At the DFT-PBEsol level, Zr$_{2}$TiGa$_{2}$ [P4/mbm, tetragonal] shows a volume of the unit cell of 183.9 Å³, a number of atoms in the cell of 10 and a volume per atom of 18.39 Å³.

At the DFT (r2SCAN) level, Cs2AgNbS4 [Fddd] shows a cell volume of 2125 Å³, a number of formula units Z of 8 and a volume per atom of 33.21 Å³.

At the SevenNet-l3i5 (machine-learned potential) level, MgZnO2 [I-42d] shows a cell volume (32 atoms) of 412.6 Å³.

According to DFT (r2SCAN), LaCuGe2 [Cmcm] has a cell volume V (16 atoms) of 321.6 Å³.

According to hybrid DFT (HSE06), Sr$_{2}$CdBi$_{2}$ [Cmc2$_{1}$, orthorhombic] has a unit-cell volume (20 atoms) of 715.5 Å³.

At the r²SCAN+U level, Li$_{3}$V$_{2}$O$_{5}$ [C2/c, monoclinic] shows a unit-cell volume of 338.0 Å³ and a number of atoms in the cell of 40.

According to DFT (LDA), ordered PbHf$_{0.75}$Zr$_{0.25}$S$_{3}$ [Pm, monoclinic] has a volume of the conventional unit cell of 442.0 Å³ and a number of atoms in the cell of 20.

According to DFT (r2SCAN), YSc$_{2}$ZrSb$_{2}$ [I4mm, tetragonal] has a cell volume of 288.4 Å³ and a number of formula units Z of 2.

According to DFT (r2SCAN), Ca2Al2Sn2O9 [Pbcn] has a volume of the unit cell (Z = 4) of 738.0 Å³.

At the DFT-PBEsol level, Mg3Al3Si2TaO14 [P321] shows a unit cell volume (23 atoms) of 243.1 Å³ and a volume per atom of 10.57 Å³.

According to DFT (r2SCAN), NaSr2ReN4 [P21/m] has a conventional cell volume of 259.4 Å³ and a number of formula units Z of 2.

According to DFT (LDA), ZnSnPAs [R3m, rhombohedral] has a volume of the conventional unit cell (hexagonal axes) of 274.4 Å³ and a number of atoms in the cell of 12.

At the DFT-PBEsol level, Pt$_{2}$CdCu [P4mm, tetragonal] shows a unit-cell volume of 59.83 Å³ and a number of formula units Z of 1.

According to revPBE, NbTiCN [P3m1] has a unit cell volume of 44.11 Å³ and a number of atoms in the cell of 4.

At the DFT (LDA) level, SrPb$_{3}$O$_{4}$ [I4mm, tetragonal] (remark: doubtful: it relaxed to a cell whose proportions differ from the given one's by over 8%) shows a unit cell volume (16 atoms) of 287.2 Å³.

According to DFT (r2SCAN), Zr$_{2}$MoCd [Fm-3m, cubic] has a cell volume (Z = 4) of 319.8 Å³ and a volume per atom of 19.99 Å³.

At the DFT-PBEsol level, ordered Sc$_{0.5}$Al$_{0.5}$N [R-3m, rhombohedral] shows a unit cell volume (hexagonal axes) of 117.1 Å³ and a number of atoms in the cell of 12.

According to r²SCAN+rVV10, In2Al4N3Sb3 [P3m1] has a volume of the unit cell (12 atoms) of 223.0 Å³.

At the HSEsol level, columbite NiNb$_{2}$O$_{6}$ shows a conventional cell volume of 390.2 Å³ and a number of formula units Z of 4.

According to r²SCAN+rVV10, C8H4N8 [P21] has a volume of the unit cell of 428.0 Å³ and a number of formula units Z of 2.

At the DFT (r2SCAN) level, Y$_{4}$PNSe$_{2}$ [P2/m, monoclinic] shows a volume of the conventional unit cell of 170.0 Å³, a number of formula units Z of 1 and a volume per atom of 21.25 Å³.

At the DFT (LDA) level, Ca$_{3}$MgS$_{2}$O$_{2}$ [Cmmm, orthorhombic] shows a unit-cell volume of 270.8 Å³ and a number of atoms in the cell of 16.

According to PBEsol+U, ZnAl$_{2}$Se$_{4}$ [P-42m, tetragonal] has a volume of the unit cell (7 atoms) of 163.8 Å³.

At the hybrid DFT (HSE06) level, NiGeO$_{3}$ [R3c, rhombohedral] (remark: not the ground state) shows a unit cell volume (hexagonal axes) of 281.5 Å³ and a number of atoms in the cell of 30.

According to BEEF-vdW, TiVPd$_{10}$ [C2/m, monoclinic] has a conventional cell volume of 370.2 Å³, a number of formula units Z of 2 and a volume per atom of 15.43 Å³.

At the r²SCAN+D3(BJ) level, ZrTa$_{2}$C$_{2}$ [Immm, orthorhombic] shows a conventional cell volume of 137.9 Å³ and a number of atoms in the cell of 10.

According to DFT-PBE, BaSnO$_{2}$S [P4/mmm, tetragonal] has a cell volume of 92.78 Å³, a number of atoms in the cell of 5 and a volume per atom of 18.56 Å³.

According to DFT (r2SCAN), Ti$_{2}$SnO$_{6}$ [C2/m, monoclinic] has a volume of the conventional unit cell of 206.8 Å³ and a number of atoms in the cell of 18.

According to DFT-PBEsol, B2 RuAl [Pm-3m, cubic] has a unit-cell volume (2 atoms) of 26.37 Å³.

According to DFT-PBEsol, SrRh2Zn2 [I4/mmm] has a unit cell volume of 185.4 Å³ and a number of atoms in the cell of 10.

At the B1WC level, KGaSe$_{3}$ [Cmc2$_{1}$, orthorhombic] shows a cell volume V (20 atoms) of 530.8 Å³ and a volume per atom of 26.54 Å³.

At the SG4 level, Ba2Zn [C2/m] shows a cell volume V of 243.1 Å³ and a number of atoms in the cell of 6.